Computed values

When Au substituting for Pd in BaPd2Al3 [Cmcm] (1 in 8) is calculated with GGA-PBEsol, the density of states N(E) averaged over approximately EF ± 0.4 eV is 0.421 states/eV per atom. We ran HSE06+D3 on orthorhombic Ag₂BaS₂ [Pnma] and found that its theoretical bandgap energy is 1.45 eV. We ran DD-RSH-CAM on the Nb self-interstitial (Nbᵢ) in tetragonal LaNbO₄ (lanthanum niobate) [I4₁/a] and found that its (5+/4+) CTL above the VBM is 3.19 eV, its (5+/4+) CTL below the CBM is 3.86 eV, its (4+/3+) CTL above the VBM is 3.25 eV, its (4+/3+) CTL below the CBM is 3.80 eV, its (3+/2+) CTL above the VBM is 4.05 eV and its (3+/2+) CTL below the CBM is 3.00 eV. We ran HSE on Ti2Se [P63/mmc] (-1.2% biaxial strain in the (0001) plane) and found that its lowest optical phonon frequency at Γ (imaginary shown as negative) is 105.6 1/cm. We ran r²SCAN on rhombohedral HfTiZn₁₇ [R3m] and found that its atomic volume is 14.5 A^3/atom. We ran r²SCAN on Nd3Pt4 [R-3] (remark: metallic, and in good metals electrons carry most of the heat) and found that its B/G is 3.77, its longitudinal acoustic velocity is 3.39 km/s, its shear wave velocity is 1.50 km/s, its average acoustic velocity is 1.69 km/s, its Debye temperature (ΘD) is 179 K and its amorphous limit of the lattice thermal conductivity is 0.45 W/m-K. We ran HSE on monoclinic Ca₂O₈Ru₃ [C2/m] and found that its theoretical bandgap energy is 1.77 eV. When a neutral Co-on-Ge antisite in Co6BGe2 [P-62m] (27-atom cell, from the pure elements) is calculated with r²SCAN+rVV10 (remark: doubtful: it includes the strain energy of another functional's geometry), the ΔEf is 0.22 eV. When tetragonal Ba₂H₅Ni [P4/nmm] (double counting: fixed, bands: pbesol, kelvin: 600) is calculated with PBEsol+DMFT at 600 K with a fixed double counting, paramagnetic, the gap in the paramagnetic DMFT spectral function is 0.0 eV, the largest persistent on-site moment along one axis in the paramagnetic DMFT solution is 0.44 Bohr magnetons and the largest single-axis instantaneous local moment from dynamical mean-field theory is 0.98 Bohr magnetons. When the Hg 4f XPS peak of cinnabar-type mercury selenide (reference: mercury, in space group 166) is calculated with r²SCAN, the binding energy relative to the valence band maximum is 99.71 eV, the core-electron binding energy shift (ΔCEBE) is -0.19 eV, the core-level binding energy shift due to initial-state effects is -0.76 eV and the final-state screening contribution to the chemical shift is 0.56 eV. We ran mBEEF on tetragonal GeInTe₂ [P4/mmm] and found that its density of states N(E) averaged over approximately EF ± 0.2 eV is 0.481 states/eV per atom and its average Fermi velocity is 5.700 10⁵ m/s. When mobile holes (h⁺) in monoclinic Na₂P₂S₆ [P2₁/m] is calculated with r²SCAN + spin-orbit coupling, the thermoelectric power at 900 K and a carrier density of 1e+18 cm⁻³ is 805 μV K⁻¹, the thermoelectric power at 900 K and a carrier density of 1e+19 cm⁻³ is 607 μV K⁻¹, the thermoelectric power at 900 K and a carrier density of 1e+20 cm⁻³ is 408 μV K⁻¹ and the thermoelectric power at 900 K and a carrier density of 1e+21 cm⁻³ is 210 μV K⁻¹. We ran GAM on trigonal F₆FeLi [P312] and found that its elastic constant C44 is 8.65 GPa, its largest atomic spin magnetic moment is 2.609 Bohr magnetons, its polycrystalline Poisson's ratio ν (Hill average) is 0.302, its polycrystalline longitudinal elastic wave velocity vl is 3.793 km/s, its polycrystalline shear wave velocity is 2.019 km/s and its Debye temperature from elastic constants is 294.6 K. When orthorhombic B₄LiY [Cmmm] (spin-orbit: if heavy) is calculated with r²SCAN, the r2SCAN square-wire resistivity ρ (w = 8 nm, T = 300 K, any SOC correction included) is 30.5 μΩ cm. We ran HSE on orthorhombic ordered Sn₀.₇₅Ge₀.₂₅O₂ [Immm] and found that its theoretical smallest direct band-gap energy Eg,dir is 2.88 eV, its theoretical electronic band gap Eg with SOC included is 2.88 eV and its theoretical minimum direct band gap with spin-orbit coupling is 2.88 eV. When orthorhombic CSiV₃ [Cmcm] is calculated with r²SCAN, the αa (300 K) is -0.2 ppm/°C, the linear thermal expansion coefficient αb at 300 K is 15.6 ppm/°C and the linear thermal expansion coefficient along the c axis at 300 K is 5.8 ppm/°C.